DFT results

r2SCAN gives NbK$_2$SbO$_6$ (#225) a net moment of 0.00 μB per formula unit.